DFT results

Ca<sub>2</sub>O<sub>2</sub>Br<sub>3</sub> (C2/m) was studied in r2SCAN+rVV10, where its energy above hull equals 53 meV/atom, its cohesive energy equals 4.00 eV/atom and its density equals 3.57 g/cm³.

Within r2SCAN, Ga<sub>4</sub>PAsSb<sub>2</sub> (R3m) (under 3 GPa) is found to have a change in volume of -4.245 %.

Within r2SCAN, ZnPt<sub>9</sub>Pd<sub>2</sub> (P4/mmm) is found to have a unscreened plasma energy of free electrons of 5.34 eV, a least unscreened plasma energy over polarisations of 4.27 eV, a plasmonic quality −ε1/ε2 at 633 nm of 0.97, a sunlight absorbed by an opaque piece of 22 %, a daylight through a 10 nm film of 18 % and a width of hyperbolic range of 0.00 eV.

Within r2SCAN+D3(BJ), Hf2Se3Te (Cm) is found to have a lowest optical phonon at the zone centre (negative if imaginary) of 56.21 cm⁻¹.

Zr<sub>2</sub>LiS<sub>4</sub> (Fd-3m) was studied in r2SCAN+rVV10, where its spin polarisation of the current, negative for the minority spin equals 0.00 %, its root-mean-square Fermi velocity equals 3.14 10⁵ m/s, its lowest plasma frequency of any direction equals 2.61 eV, its resistivity times mean free path equals 24.3 10⁻¹⁶ Ω m², its resistivity times mean free path, along the best axis equals 24.3 10⁻¹⁶ Ω m² and its resistivity times mean free path, along the worst axis equals 24.3 10⁻¹⁶ Ω m².

Au<sub>4</sub>CuSi (P-1) was studied in r2SCAN, where its electrons per atom (filled shells, Cu 3d) equals 9.8, its band centre from the Fermi level (filled shells, Cu 3d) equals -2.58 eV, its electrons per atom (filled shells, Au 5d) equals 9.7, its band centre from the Fermi level (filled shells, Au 5d) equals -4.89 eV, its electrons per atom (filled shells, Si 3p) equals 3.1 and its band centre from the Fermi level (filled shells, Si 3p) equals -4.68 eV.

Within r2SCAN, Ca3Mg2Cu2As4 (P-3m1) (at 600 K) is found to have a lattice thermal conductivity (a) of 2.4 W/(m K), a lattice thermal conductivity (b) of 2.4 W/(m K) and a lattice thermal conductivity (c) of 1.3 W/(m K).

CuRhHf<sub>4</sub> (P4/mmm) was studied in r2SCAN, where its unscreened plasma energy of free electrons equals 3.83 eV, its least unscreened plasma energy over polarisations equals 2.78 eV, its lowest plasmon equals 16.37 eV, its sunlight absorbed by an opaque piece equals 42 %, its daylight through a 10 nm film equals 23 % and its width of hyperbolic range equals 0.00 eV.